Computed values

Q: What does PBEsol+DMFT give for TiGe in Cmcm, #63 (at the lattice parameters of ZrGe)?
A: The electronic specific heat coefficient is 4.188 mJ/(mol K²).

Q: What does r²SCAN give for FePd<sub>8</sub>Au<sub>3</sub> in P-1, #2?
A: The energy above the ground-state hull is 21 meV/atom, the cohesive energy is 4.08 eV/atom, the total DOS at the Fermi energy is 0.57 per eV per atom, the bare linear specific-heat coefficient γ<sub>b</sub> is 16.2 mJ/(mol K²), the volumetric mass density is 13.47 g/cm3 and the formation enthalpy with spin-orbit coupling is -0.109 eV/atom.